Mo at the Al position in 2H-aluminium nitride was studied in r²SCAN with HSE06 band edges, where its zero-phonon transition energy for electron capture by the q = +2 defect equals 3.78 eV, its relaxation energy for electron capture in charge state +2 equals 0.76 eV, its average phonon energy for electron capture in charge state +2 equals 97 meV, its lower-bound Huang-Rhys factor for capture of an electron by the defect with charge +2 equals 7.9, its classical barrier height Eb for radiationless electron capture at defect charge +2 equals 2.98 eV and its Eem (radiative e⁻ capture, initial charge +2) equals 3.02 eV. C at the O position in triclinic strontium metagermanate (P1̄) (Wyckoff position 2i (0.31, 0.63, 0.67)) was studied in r²SCAN with HSE06 band edges (remark: further charges may be stable), where its ZPL energy for hole capture by the +1 charge state equals 2.87 eV, its lattice relaxation energy for hole capture by the +1 charge state equals 1.25 eV, its mean phonon energy of the q → q + 1 hole-capture transition with q = +1 equals 60 meV, its classical barrier for nonradiative hole capture in charge state +1 equals 0.52 eV, its peak photon energy emitted if hole capture by the +1 charge state is radiative equals 1.62 eV and its free-to-bound emission linewidth at room temperature (hole capture in charge state +1) equals 0.71 eV. K at the Ba position in Ruddlesden–Popper Ba₃Zr₂O₇ (4e (0, 0, 0.19)) was studied in r²SCAN with HSE06 band edges, where its zero-phonon transition energy for electron capture by the q = 0 defect equals 3.88 eV, its relaxation energy for electron capture in charge state 0 equals 1.11 eV, its average phonon energy for electron capture in charge state 0 equals 46 meV, its lower-bound Huang-Rhys factor for capture of an electron by the defect with charge 0 equals 24.2, its classical barrier height Eb for radiationless electron capture at defect charge 0 equals 1.74 eV and its Eem (radiative e⁻ capture, initial charge 0) equals 2.78 eV. The P vacancy in cubic In₇GaP₈ (indium gallium phosphide) (F4̄3m) (16e (0.88, 0.88, 0.88)) was studied in r²SCAN+rVV10 with HSE06 band edges, where its ZPL energy for hole capture by the 0 charge state equals 0.98 eV, its lattice relaxation energy for hole capture by the 0 charge state equals 0.28 eV, its mean phonon energy of the q → q + 1 hole-capture transition with q = 0 equals 19 meV, its Huang–Rhys factor (lower bound) for hole capture in the 0 charge state equals 14.8, its classical barrier for nonradiative hole capture in charge state 0 equals 0.45 eV and its peak photon energy emitted if hole capture by the 0 charge state is radiative equals 0.71 eV. The O vacancy in scheelite-type hafnium germanate was studied in r²SCAN with HSE06 band edges (remark: further charges may be stable), where its ZPL energy for hole capture by the +1 charge state equals 3.15 eV, its lattice relaxation energy for hole capture by the +1 charge state equals 2.31 eV, its mean phonon energy of the q → q + 1 hole-capture transition with q = +1 equals 33 meV, its Huang–Rhys factor (lower bound) for hole capture in the +1 charge state equals 69.5 and its classical barrier for nonradiative hole capture in charge state +1 equals 0.08 eV. N on O's site in Al2MoO6 (P42/mnm) (site 8j at 0.3 0.3 0.33) was studied in r²SCAN with HSE06 band edges, where its zero-phonon transition energy for electron capture by the q = 0 defect equals 1.18 eV, its relaxation energy for electron capture in charge state 0 equals 1.23 eV, its average phonon energy for electron capture in charge state 0 equals 70 meV, its lower-bound Huang-Rhys factor for capture of an electron by the defect with charge 0 equals 17.7 and its classical barrier height Eb for radiationless electron capture at defect charge 0 equals 0.00 eV. Co at the Zn position in wurtzite zinc telluride (P6₃mc) was studied in r²SCAN+rVV10 with HSE06 band edges, where its ZPL energy for hole capture by the -1 charge state equals 1.36 eV, its lattice relaxation energy for hole capture by the -1 charge state equals 0.15 eV, its mean phonon energy of the q → q + 1 hole-capture transition with q = -1 equals 16 meV, its Huang–Rhys factor (lower bound) for hole capture in the -1 charge state equals 9.4, its classical barrier for nonradiative hole capture in charge state -1 equals 2.49 eV and its peak photon energy emitted if hole capture by the -1 charge state is radiative equals 1.21 eV. C on N's site in LiBa2ReN4 (P21/m) (site 2e at 0.38 0.25 0.63) was studied in r²SCAN with HSE06 band edges, where its zero-phonon transition energy for electron capture by the q = 0 defect equals 1.53 eV, its relaxation energy for electron capture in charge state 0 equals 0.42 eV, its average phonon energy for electron capture in charge state 0 equals 59 meV, its lower-bound Huang-Rhys factor for capture of an electron by the defect with charge 0 equals 7.1, its classical barrier height Eb for radiationless electron capture at defect charge 0 equals 0.73 eV and its Eem (radiative e⁻ capture, initial charge 0) equals 1.11 eV.